Computed values

crystal; symmetry; method; remark; result
trigonal Cs2Hg; P-3m1; r2SCAN+rVV10; -; "unit cell volume 209.6 Å³; number of atoms in the cell 3"
tetragonal HgMgS2; I-42d; PET-MAD-S 1.6 (machine-learned potential); -; unit cell volume (16 atoms) 389.2 Å³
monoclinic C6SnTi5; C2/m; DFT (r2SCAN); -; unit cell volume (24 atoms) 256.0 Å³
tetragonal Hf2Ir3Y; P4/mmm; DFT (r2SCAN); -; "unit cell volume 110.1 Å³; number of formula units Z 1"
rhombohedral Al5As2Sb3; R-3m; optB86b-vdW; -; unit cell volume (hexagonal axes, 30 atoms) 646.9 Å³
trigonal I10Mg2Pb5Te2; P-3m1; r2SCAN+rVV10; -; "unit cell volume 725.0 Å³; number of formula units Z 1"
hexagonal N3NbVZr; P6_322; rSCAN; -; unit cell volume (Z = 2) 129.8 Å³
orthorhombic K2Li2S4Ti; C222; DFT (r2SCAN); -; "unit cell volume 435.6 Å³; number of atoms in the cell 18"
Sc2SnO5; P21/c; r2SCAN+rVV10; -; "unit cell volume 359.4 Å³; number of atoms in the cell 32"
Rb2SeCl3I3; R3m; DFT-PBEsol; -; "unit cell volume (hexagonal axes) 946.5 Å³; number of atoms in the cell 27; volume per atom 35.05 Å³"
La2SnO4; P21/c; r2SCAN+rVV10; -; "unit cell volume 493.1 Å³; number of formula units Z 4"
orthorhombic CaGe2Sr; Amm2; hybrid DFT (HSE06); -; "unit cell volume (8 atoms) 215.9 Å³; volume per atom 26.99 Å³"
trigonal CoMgO2; P3m1; DFT-PBEsol; not the ground state; unit cell volume (Z = 2) 91.95 Å³
monoclinic Cd2HgS3SeZn; Pm; DFT (r2SCAN); -; "unit cell volume 198.4 Å³; number of formula units Z 1"
hexagonal BeCHf; P-6m2; DFT (r2SCAN); -; unit cell volume (3 atoms) 30.06 Å³
tetragonal CuS2TlZn; I-4m2; r2SCAN+rVV10; -; unit cell volume (10 atoms) 197.4 Å³
Hg3S2Se; C2; r2SCAN+rVV10; -; "unit cell volume 298.4 Å³; number of atoms in the cell 12; volume per atom 24.86 Å³"
tetragonal BaIrO4Sr; I4mm; r2SCAN+rVV10; -; unit cell volume (14 atoms) 203.7 Å³
orthorhombic NbP (niobium phosphide); Pnma; PET-OMat-S (machine-learned potential); -; "unit cell volume 122.8 Å³; number of atoms in the cell 8"
orthorhombic ClH3Sn; Cmc2_1; PET-OMat-S+D3(BJ) (machine-learned potential); -; "unit cell volume 351.9 Å³; number of atoms in the cell 20"
orthorhombic Ca4RhSn3; Pmm2; DFT (r2SCAN); -; "unit cell volume (8 atoms) 230.5 Å³; volume per atom 28.81 Å³"
cubic NiPtScSn; F-43m; WC; -; "unit cell volume 260.0 Å³; number of atoms in the cell 16"
monoclinic Bi2CuInO6; P2/c; r2SCAN+rVV10; -; "unit cell volume 274.2 Å³; number of formula units Z 2"
TiOF2; P4/mmm; DFT (r2SCAN); -; "unit cell volume 55.84 Å³; number of formula units Z 1"
MgLaPdAg; R3m; DFT (r2SCAN); -; "unit cell volume (hexagonal axes, 12 atoms) 275.9 Å³; volume per atom 22.99 Å³"
GaSb (gallium antimonide); -; r2SCAN+rVV10; -; unit cell volume (Z = 4) 227.4 Å³
hexagonal Ge2RuY3Zn3; P-62m; hybrid DFT (HSE06); -; unit cell volume (Z = 1) 176.3 Å³
monoclinic AlBGaInSb4; Pm; DFT (r2SCAN); -; "unit cell volume 221.4 Å³; number of atoms in the cell 8"
Sr2Ni3Ag4; Fmmm; DFT-PBEsol; -; unit cell volume (36 atoms) 644.4 Å³
Zr6PdIn; I4/mmm; DFT-PBEsol; -; unit cell volume (16 atoms) 336.0 Å³
rhombohedral Nb7Ni6; R-3m; DFT-PBEsol; -; unit cell volume (hexagonal axes, Z = 3) 546.9 Å³
rhombohedral Al5As3Sb2; R3m; DFT-PBEsol; -; "unit cell volume (hexagonal axes) 758.6 Å³; number of atoms in the cell 30"